Simulation summary

Formula  Functional  Remark  Cahill-Pohl minimum thermal conductivity at 300 K [W/m·K]  Cahill-Pohl minimum thermal conductivity at high temperature [W/m·K]  Compressional wave velocity [km/s]  Shear sound velocity [km/s]
melt-quenched amorphous arsenic-selenium (31 at.% As and 69 at.% Se)  r2SCAN+rVV10  a learned potential made the glass; its conductivities tend to be high  0.26  0.26  2.14  1.14
melt-quenched amorphous germanium-antimony-tellurium-selenium (14 at.% Ge, 20 at.% Sb, 16 at.% Te and 50 at.% Se)  r2SCAN+rVV10  a learned potential made the glass; its conductivities tend to be high  0.24  0.24  2.10  1.12
melt-quenched amorphous SiCN:H (47 at.% Si, 30 at.% C, 17 at.% N and 6 at.% H, 2.497 g/cm3)  r2SCAN+rVV10  a learned potential made the glass  1.5  2.1  9.20  5.87
melt-quenched amorphous Al21.3Si11.2Li4.4Sr3.2O59.8  r2SCAN+rVV10  a learned potential made the glass  1.2  1.4  6.22  3.51
melt-quenched amorphous Al15Si7.3Hf6.3Ta6.3O65.2  r2SCAN+rVV10  a learned potential made the glass  1.0  1.1  5.24  2.90
amorphous Sb35Se35Te30  r2SCAN+rVV10  a learned potential made the glass; its conductivities tend to be high  0.24  0.25  2.21  1.16
melt-quenched amorphous Si22.9P8.9O68.2  r2SCAN+rVV10  a learned potential made the glass  1.0  1.1  5.49  3.25
melt-quenched amorphous SiC:H (9 at.% Si, 59 at.% C and 32 at.% H, 2.151 g/cm3)  r2SCAN+rVV10  a learned potential made the glass  1.8  3.0  9.97  5.57